Computed values

Q: What does r2SCAN give for La₂Fe₂Co₁₂Zn₃ [R3m, no. 160]?
A: The M_tot is 24.60 μB per formula unit.

Task: estimate the r2SCAN result for ScZrPd [I4mm].
Answer: M_tot 0.00 μB per formula unit

Q: What does r2SCAN give for Ca₂ZnGe [P2₁/m, no. 11]?
A: The M_tot is 0.00 μB per formula unit.

Task: estimate the r2SCAN result for Ni₂AlSi₃ [R3m, no. 160].
Answer: M_tot 0.00 μB per formula unit

Q: What does r2SCAN give for Sr₂Ir₃Sb [R3̄m, no. 166]?
A: The M_tot is 0.00 μB per formula unit.

Task: estimate the HSE06 result for Mn₃MoO₆ [R3̄, no. 148].
Answer: M_tot 15.0 μB per formula unit

Task: estimate the r2SCAN+rVV10 result for V2Se9 [C2/c].
Answer: M_tot 0.00 μB per formula unit

Q: What does SCAN give for Fe4PtNi2 [R-3m] (remark: another spin order may be lower)?
A: The M_tot is 13.90 μB per formula unit.

Task: estimate the r2SCAN+D4 result for Ti₂Nb₄N₃Cl₄F₂ [C2/m, no. 12] (remark: the magnetic order is undecided).
Answer: M_tot 0.97 μB per formula unit

Q: What does HSE06 give for CoNi₇ [P6̄m2, no. 187]?
A: The M_tot is 7.54 μB per formula unit.

Task: estimate the r2SCAN result for Mg₂Ti₃ [C2/m, no. 12].
Answer: M_tot 0.00 μB per formula unit

Task: estimate the PBE0 result for Li2CO3 [P3121].
Answer: M_tot 0.00 μB per formula unit

Q: What does PBEsol+SOC give for TaCrSiC₃ [P3m1, no. 156] (remark: another spin order may be lower)?
A: The M_tot is 1.75 μB per formula unit.

Task: estimate the AM05+SOC result for VHfS₄ [P6̄m2, no. 187] (remark: another spin order may be lower).
Answer: M_tot 0.73 μB per formula unit

Q: What does r2SCAN give for TbAuGe [P6₃mc, no. 186] (remark: 4f moments left out)?
A: The M_tot is 0.00 μB per formula unit.

Task: estimate the r2SCAN result for Th₂AsON [Pmmn, no. 59].
Answer: M_tot 0.00 μB per formula unit